DFT results

Formula  Symmetry  System  Theory  Result
Ca3PbSe4  R-3m  -  r²SCAN  magnetic moment 0.00 μB/atom
CsCl-type cesium iodide  Pm-3m  -  r2SCAN+rVV10  average on-site IFC (Cs) 22 N/m; average on-site IFC (I) 26 N/m
orthorhombic Pd<sub>4</sub>In<sub>3</sub>Ga<sub>4</sub> intermetallic  Immm  -  r²SCAN  CIELAB lightness L* 83; a* (CIELAB colour) 2; CIELAB b* (+ yellow, − blue) 1; chroma (C*<sub>ab</sub>) 2
trigonal CaMg<sub>5</sub>As<sub>4</sub> (calcium magnesium arsenide)  P-3m1  -  r²SCAN  G-modulus 32 GPa; modulus of elasticity 81 GPa
monoclinic ZnFeSiO<sub>4</sub>·H<sub>2</sub>O  Cc  -  r2SCAN+U  nearest-neighbour H–O distance 0.99 Å; nearest-neighbour Si–O distance 1.62 Å; nearest-neighbour Zn–O distance 1.94 Å; nearest-neighbour Fe–O distance 2.03 Å
rhombohedral TiVO<sub>3</sub> (titanium vanadium oxide)  R3c  temperature: 600 K  r2SCAN+U  lattice thermal conductivity 6.9 W/(m K); monoisotopic lattice thermal conductivity 6.9 W/(m K); lattice thermal conductivity including grain-boundary scattering (100 nm grains) 5.4 W/(m K); phononic thermal diffusivity 1.9 mm²/s; ρc_v 3.70 MJ/(m³ K); heat-capacity-weighted anharmonic linewidth-to-frequency ratio in percent 2.9
monoclinic Ca<sub>2</sub>RhN<sub>2</sub> (calcium rhodium nitride)  C2/m  -  HSE  calculated VBM–CBM gap 0.24 eV
tetragonal As1 Cr1 Fe1 O3 Sr2  P4/nmm  neutral V<sub>Sr</sub>, Sr-rich chemical potential, lattice site 2c, frac. coords. [0.25, 0.25, 0.2]  r²SCAN  defect formation enthalpy ΔH<sub>f</sub> 4.59 eV
monoclinic Ca<sub>2</sub>Zn<sub>2</sub>Sb<sub>3</sub> (calcium zinc antimonide)  C2/m  -  r2SCAN+rVV10  electron mass parallel to the b-axis 0.14 m_e; conduction-band effective mass at 20° from the normal to the (001) plane 0.43 m_e; electron m* at 20° relative to the a axis 1.1 m_e
rhombohedral Ca<sub>2</sub>Hf<sub>7</sub>O<sub>16</sub> (calcium hafnium oxide)  R-3  V<sub>Hf</sub>, Wyckoff position 18f (0.0, 0.37, 0.89)  r2SCAN with HSE06 band edges  ZPL (e⁻ capture at q = -3) 3.63 eV; reorganisation energy λ for electron capture by a centre of charge -3 1.40 eV; mean energy of the phonons coupled to electron capture by a center of charge -3 51 meV; Huang–Rhys factor (lower bound) for electron capture in the -3 charge state 27.5; classical NMP barrier (e⁻ capture, initial charge state -3) 0.89 eV; luminescence peak if a centre of charge -3 captures an electron radiatively 2.23 eV
orthorhombic TbDy<sub>2</sub>Pd intermetallic  Pnma  (021) slab  r²SCAN  surface energy 1.13 J/m²
rhombohedral LaAlO<sub>3</sub>(10-14) on a trigonal Si<sub>3</sub>N<sub>4</sub>(10-10) substrate  -  -  r2SCAN+rVV10  ideal work of separation 3.74 J/m²; shortest distance across the interface 1.66 Å; potential step due to the interface dipole -3.01 eV